HfPd₂Ag [I4/mmm] / HISS / unit cell volume: 131.7 Å³ / number of formula units Z: 2 / volume per atom: 16.46 Å³
omeiite (OsAs₂) [Pnnm] / DFT-r2SCAN / unit cell volume (6 atoms): 102.4 Å³ / volume per atom: 17.06 Å³
CsFePuS₃ [P2₁/m] / r2SCAN+rVV10 / unit cell volume: 341.2 Å³ / number of formula units Z: 2
Hg₂AsF [P6̄m2] / PET-OMat-S (machine-learned potential) / cell volume (Z = 1): 98.68 Å³ / volume per atom: 24.67 Å³
Heusler LiNi₂Sn / DFT (LDA) / unit cell volume (16 atoms): 199.5 Å³
α-quartz GeO2 [P3221] / rigid-ion Morse (force field) / volume of the conventional unit cell: 149.6 Å³ / number of atoms in the cell: 9
TaVW₄ [P4/mmm] / DFT-PBEsol / unit cell volume (Z = 1): 92.87 Å³ / volume per atom: 15.48 Å³
AlS [Pnnm] / DFT-r2SCAN / volume of the unit cell: 185.5 Å³ / number of formula units Z: 4 / volume per atom: 23.18 Å³
Sr₆ZrO₈ [Fm3̄m] / DFT-HSE06 / unit cell volume (60 atoms): 1039 Å³
Ag2SbOF5 [Imm2] / SevenNet-0+D3(BJ) (machine-learned potential) / unit-cell volume: 343.2 Å³ / number of formula units Z: 2
rock-salt PbTe / DFT-PBE / unit cell volume: 286.8 Å³ / number of atoms in the cell: 8
Kr [Im3̄m] / rVV10 / conventional cell volume (2 atoms): 85.50 Å³ / volume per atom: 42.75 Å³
Ga2GeSiO7 [Cm] / DFT-r2SCAN / cell volume V: 242.1 Å³ / number of formula units Z: 2
Rb₂CrI₄ [I4/mmm] / r2SCAN+U+rVV10 / unit cell volume (14 atoms): 579.2 Å³
Hg₃Zn₂Te₅ [I4̄m2] / Stillinger-Weber (force field) / cell volume: 629.0 Å³ / number of formula units Z: 2 / volume per atom: 31.45 Å³
hexagonal antiperovskite Ba₃BiN / DFT-r2SCAN / cell volume: 343.9 Å³ / number of atoms in the cell: 10
Rb₂AgAsF₆ [Fm3̄m] / PET-MAD-S 1.6 (machine-learned potential) / unit cell volume (Z = 4): 697.9 Å³
AgCu₂Al₂ [Cm] / mBEEF / cell volume (Z = 2): 137.4 Å³ / volume per atom: 13.74 Å³
Au₆InSn [P4/mmm] / PET-MAD-S 1.6 (machine-learned potential) / cell volume (Z = 1): 151.2 Å³ / volume per atom: 18.89 Å³
BiTlF₆ [R3̄] / PET-OMat-S (machine-learned potential) / cell volume (hexagonal axes, 24 atoms): 482.5 Å³
rock-salt InN [Fm3̄m] / WC / unit cell volume (Z = 4): 100.5 Å³ / volume per atom: 12.56 Å³
AuAlSe₂ [I4̄2d] / DFT (LDA) / unit cell volume (16 atoms): 371.2 Å³
TaRuAgNi [Pmmm] / DFT-PBEsol / conventional cell volume (Z = 1): 56.71 Å³ / volume per atom: 14.18 Å³
SiGe [P3̄m1] / GFN1-xTB (tight binding) / unit-cell volume: 92.24 Å³ / number of atoms in the cell: 4 / volume per atom: 23.06 Å³